| crystal | symmetry | theory | DOS at EF [per eV per atom] |
|---|---|---|---|
| monoclinic Ag₅SbSe₅ | C2/m, No. 12 | r²SCAN | 0.37 |
| tetragonal YSc₂Ni₂ | P4/mbm, No. 127 | r²SCAN | 0.92 |
| tetragonal Sc₂NiIr | P4/mmm, No. 123 | r²SCAN | 0.45 |
| Y2MgGe2 | P4/mbm | r²SCAN | 0.25 |
| tetragonal Y₂Pd₃GaSn₄ | P4̄m2, No. 115 | r²SCAN | 0.23 |
| tetragonal RuAgAs | P4/nmm, No. 129 | r²SCAN | 0.21 |
| BaPdSn6 | P4/mmm | r²SCAN | 0.54 |
| tetragonal Cr₂FeIr₉ | P4/mmm, No. 123 | r²SCAN | 0.74 |
| YScZn17 | R3m | r²SCAN | 0.22 |
| tetragonal Pd₄AuZn₅ | P4/mmm, No. 123 | r²SCAN | 0.24 |
| Zr2CuZn3 | P63/mmc | r²SCAN | 0.45 |
| LaAu8Zn4 | I4/mmm | r²SCAN | 0.32 |
| orthorhombic Y₄Mg₃Ag₁₀ | Cmce, No. 64 | r²SCAN | 0.53 |
| tetragonal LaNiRhSbP | P4/nmm, No. 129 | r²SCAN | 0.40 |
| tetragonal NbNiIrAl | I4̄m2, No. 119 | r²SCAN | 0.13 |
| YSnBi2 | P4/mmm | r2SCAN+rVV10 | 0.49 |